Computed values

Within r²SCAN, Sc3Co4Al8 in Fm-3m is found to have a total magnetic moment per formula unit of 1.49 μB.

SrY2Te3 in Immm was studied in r2SCAN+rVV10, where its net magnetic moment equals 0.00 μB per formula unit.